Computed values

* cubic Nb₆PdPt in Pm3̄, No. 200: DFT-HSE06 (remark: doubtful) density of states N(E) averaged over approximately E_F ± 0.2 eV 0.668 states/eV per atom
* monoclinic C₂GeSiSn₄ in Pm, No. 6, pressure: 4 GPa: vdW-DF2 density of states N(E) averaged over approximately E_F ± 0.2 eV 0.191 states/eV per atom